According to r2SCAN+U, a neutral Ni monovacancy (v$_{Ni}$) in kagome-staircase Ni$_3$V$_2$O$_8$ (4a site (0, 0, 0), Ni-rich conditions) has a total magnetic moment change ΔM of -4 Bohr magnetons.